| Compound | Symmetry | Method | Result |
|---|---|---|---|
| Ag3Pt2Sc3 | P-62m | r2SCAN | unit cell volume (8 atoms) 150.8 Å³; volume per atom 18.85 Å³ |
| CRh3Sc | Pm-3m | r2SCAN | unit cell volume (Z = 1) 67.63 Å³ |